Calculated properties

At the r2SCAN+rVV10 level, K2SnO3 in Cmc2_1 shows a crystallographic density D_x of 3.94 g/cc, an E_hull (compound itself excluded from the hull) of 16 meV/atom and an energy of cohesion of 4.14 eV/atom. Measurements on K2SnO3 (Pnma) find a density of 3.83 g/cm³ (X-ray density, X-ray diffraction).